Computed values

- BaSiO3 [C2/c]: r2SCAN one-dimensional rms displacement of Ba atoms at 0 K 0.037 angstrom, one-dimensional rms displacement of Si atoms at 0 K 0.043 angstrom, one-dimensional rms displacement of O atoms at 0 K 0.060 angstrom
- perovskite YTiO3 [Pnma]: r²SCAN+U one-dimensional rms displacement of Y atoms at 0 K 0.037 angstrom, one-dimensional rms displacement of Ti atoms at 0 K 0.037 angstrom, one-dimensional rms displacement of O atoms at 0 K 0.056 angstrom
- ThK₅F₉ [#36]: r2SCAN one-dimensional rms displacement of K atoms at 0 K 0.063 angstrom, one-dimensional rms displacement of Th atoms at 0 K 0.032 angstrom, one-dimensional rms displacement of F atoms at 0 K 0.075 angstrom
- CdBeSe$_2$ [Pna2$_1$]: r2SCAN one-dimensional rms displacement of Cd atoms at 0 K 0.044 angstrom, one-dimensional rms displacement of Be atoms at 0 K 0.070 angstrom, one-dimensional rms displacement of Se atoms at 0 K 0.042 angstrom
- Ba$_2$ScO$_3$F [I4mm]: r2SCAN one-dimensional rms displacement of Ba atoms at 0 K 0.036 angstrom, one-dimensional rms displacement of Sc atoms at 0 K 0.040 angstrom, one-dimensional rms displacement of O atoms at 0 K 0.063 angstrom, one-dimensional rms displacement of F atoms at 0 K 0.072 angstrom
- β-Ge$_3$N$_4$: r2SCAN one-dimensional rms displacement of Ge atoms at 0 K 0.033 angstrom, one-dimensional rms displacement of N atoms at 0 K 0.053 angstrom
- LiSr$_2$Be(B$_2$O$_5$)(BO$_3$) [P2$_1$/c]: r2SCAN one-dimensional rms displacement of Li atoms at 0 K 0.086 angstrom, one-dimensional rms displacement of Sr atoms at 0 K 0.042 angstrom, one-dimensional rms displacement of Be atoms at 0 K 0.060 angstrom, one-dimensional rms displacement of B atoms at 0 K 0.054 angstrom, one-dimensional rms displacement of O atoms at 0 K 0.060 angstrom
- cubic RbNiF$_3$ [Pm-3m]: r²SCAN+U one-dimensional rms displacement of Rb atoms at 0 K 0.044 angstrom, one-dimensional rms displacement of Ni atoms at 0 K 0.039 angstrom, one-dimensional rms displacement of F atoms at 0 K 0.062 angstrom
- C15 MgCu$_2$: r2SCAN one-dimensional rms displacement of Mg atoms at 0 K 0.060 angstrom, one-dimensional rms displacement of Cu atoms at 0 K 0.044 angstrom
- La$_3$AgSnSe$_7$ [P6$_3$]: r²SCAN+rVV10 one-dimensional rms displacement of Ag atoms at 0 K 0.048 angstrom, one-dimensional rms displacement of La atoms at 0 K 0.038 angstrom, one-dimensional rms displacement of Sn atoms at 0 K 0.038 angstrom, one-dimensional rms displacement of Se atoms at 0 K 0.044 angstrom
- Mn₃YSr₂O₈ [#123]: r²SCAN+U one-dimensional rms displacement of Sr atoms at 0 K 0.041 angstrom, one-dimensional rms displacement of Y atoms at 0 K 0.036 angstrom, one-dimensional rms displacement of Mn atoms at 0 K 0.036 angstrom, one-dimensional rms displacement of O atoms at 0 K 0.060 angstrom
- SrTi(PO4)2 [C2/c]: r2SCAN one-dimensional rms displacement of Sr atoms at 0 K 0.043 angstrom, one-dimensional rms displacement of Ti atoms at 0 K 0.039 angstrom, one-dimensional rms displacement of P atoms at 0 K 0.040 angstrom, one-dimensional rms displacement of O atoms at 0 K 0.059 angstrom
- CoB$_2$O$_4$ [C2/c]: r²SCAN+U one-dimensional rms displacement of Co atoms at 0 K 0.040 angstrom, one-dimensional rms displacement of B atoms at 0 K 0.049 angstrom, one-dimensional rms displacement of O atoms at 0 K 0.048 angstrom
- NiCu$_3$ [Cmmm]: r2SCAN one-dimensional rms displacement of Ni atoms at 0 K 0.041 angstrom, one-dimensional rms displacement of Cu atoms at 0 K 0.040 angstrom
- SrZn$_2$ [Imma]: r2SCAN one-dimensional rms displacement of Sr atoms at 0 K 0.047 angstrom, one-dimensional rms displacement of Zn atoms at 0 K 0.053 angstrom
- Sr$_3$CaMn$_2$O$_5$S$_2$ [I-4m2]: r2SCAN one-dimensional rms displacement of Sr atoms at 0 K 0.041 angstrom, one-dimensional rms displacement of Ca atoms at 0 K 0.053 angstrom, one-dimensional rms displacement of Mn atoms at 0 K 0.036 angstrom, one-dimensional rms displacement of O atoms at 0 K 0.059 angstrom, one-dimensional rms displacement of S atoms at 0 K 0.056 angstrom
- CsMnAs [P4/nmm]: r²SCAN+rVV10 one-dimensional rms displacement of Cs atoms at 0 K 0.046 angstrom, one-dimensional rms displacement of Mn atoms at 0 K 0.048 angstrom, one-dimensional rms displacement of As atoms at 0 K 0.044 angstrom
- CuGePS [R3m]: r2SCAN one-dimensional rms displacement of Cu atoms at 0 K 0.049 angstrom, one-dimensional rms displacement of Ge atoms at 0 K 0.040 angstrom, one-dimensional rms displacement of P atoms at 0 K 0.047 angstrom, one-dimensional rms displacement of S atoms at 0 K 0.049 angstrom
- InS [R-3m]: r²SCAN+rVV10 one-dimensional rms displacement of In atoms at 0 K 0.043 angstrom, one-dimensional rms displacement of S atoms at 0 K 0.054 angstrom
- Zr$_4$Al$_3$ [P6/mmm]: r2SCAN one-dimensional rms displacement of Zr atoms at 0 K 0.036 angstrom, one-dimensional rms displacement of Al atoms at 0 K 0.051 angstrom
- Ca$_4$Al$_2$Si$_2$O$_{11}$ [C2]: r2SCAN one-dimensional rms displacement of Ca atoms at 0 K 0.049 angstrom, one-dimensional rms displacement of Al atoms at 0 K 0.042 angstrom, one-dimensional rms displacement of Si atoms at 0 K 0.039 angstrom, one-dimensional rms displacement of O atoms at 0 K 0.057 angstrom
- Sr$_2$NbVO$_6$ [I4/m]: r²SCAN+U one-dimensional rms displacement of Sr atoms at 0 K 0.042 angstrom, one-dimensional rms displacement of Nb atoms at 0 K 0.030 angstrom, one-dimensional rms displacement of V atoms at 0 K 0.036 angstrom, one-dimensional rms displacement of O atoms at 0 K 0.058 angstrom
- Nb$_3$Sb$_2$Te$_5$ [I-43m]: r2SCAN one-dimensional rms displacement of Nb atoms at 0 K 0.032 angstrom, one-dimensional rms displacement of Sb atoms at 0 K 0.034 angstrom, one-dimensional rms displacement of Te atoms at 0 K 0.033 angstrom
- FeTaTe$_3$ [P2$_1$/m]: r²SCAN+rVV10 one-dimensional rms displacement of Fe atoms at 0 K 0.045 angstrom, one-dimensional rms displacement of Ta atoms at 0 K 0.033 angstrom, one-dimensional rms displacement of Te atoms at 0 K 0.038 angstrom
- NiPd$_3$Si$_4$ [P2$_1$/m]: r2SCAN one-dimensional rms displacement of Ni atoms at 0 K 0.042 angstrom, one-dimensional rms displacement of Pd atoms at 0 K 0.036 angstrom, one-dimensional rms displacement of Si atoms at 0 K 0.049 angstrom
- Ca$_3$MgS$_4$ [P4/mmm]: r2SCAN one-dimensional rms displacement of Ca atoms at 0 K 0.049 angstrom, one-dimensional rms displacement of Mg atoms at 0 K 0.077 angstrom, one-dimensional rms displacement of S atoms at 0 K 0.054 angstrom
- SnIrSe [P21/c]: r2SCAN one-dimensional rms displacement of Sn atoms at 0 K 0.033 angstrom, one-dimensional rms displacement of Ir atoms at 0 K 0.027 angstrom, one-dimensional rms displacement of Se atoms at 0 K 0.035 angstrom
- ordered PtSe$_{1.5}$S$_{0.5}$ [P-3m1]: r²SCAN+rVV10 one-dimensional rms displacement of Pt atoms at 0 K 0.029 angstrom, one-dimensional rms displacement of Se atoms at 0 K 0.039 angstrom, one-dimensional rms displacement of S atoms at 0 K 0.046 angstrom
- CuSbS$_3$ [R-3]: r²SCAN+rVV10 one-dimensional rms displacement of Cu atoms at 0 K 0.050 angstrom, one-dimensional rms displacement of Sb atoms at 0 K 0.037 angstrom, one-dimensional rms displacement of S atoms at 0 K 0.051 angstrom
- TiMnNiAl [F-43m]: r2SCAN one-dimensional rms displacement of Ti atoms at 0 K 0.039 angstrom, one-dimensional rms displacement of Mn atoms at 0 K 0.037 angstrom, one-dimensional rms displacement of Ni atoms at 0 K 0.038 angstrom, one-dimensional rms displacement of Al atoms at 0 K 0.046 angstrom
- YSb$_5$O$_{12}$ [R-3m]: r2SCAN one-dimensional rms displacement of Y atoms at 0 K 0.052 angstrom, one-dimensional rms displacement of Sb atoms at 0 K 0.031 angstrom, one-dimensional rms displacement of O atoms at 0 K 0.057 angstrom
- BaMo$_2$O$_4$(PO$_4$)$_2$ [P2$_1$/c]: r2SCAN one-dimensional rms displacement of Ba atoms at 0 K 0.042 angstrom, one-dimensional rms displacement of Mo atoms at 0 K 0.035 angstrom, one-dimensional rms displacement of P atoms at 0 K 0.040 angstrom, one-dimensional rms displacement of O atoms at 0 K 0.060 angstrom